HfN (space group P6_3/mmc, #194) was studied in GGA-PBE, where its unit cell volume (4 atoms) equals 46.98 Å³.